| formula | space group | theory | result |
|---|---|---|---|
| Ga2O3 | Pnma | rev-vdW-DF2 | cell volume (20 atoms) 232.5 Å³ |
| yttrium niobate | Cmmm | r²SCAN | cell volume 159.0 Å³; number of atoms in the cell 12; volume per atom 13.25 Å³ |
| lanthanum niobate | Cmmm | PBE | cell volume (12 atoms) 179.6 Å³; volume per atom 14.97 Å³ |
| cobalt nickel silicide (CoNi₃Si₄) | R3 | PBEsol | cell volume (hexagonal axes) 262.1 Å³; number of atoms in the cell 24 |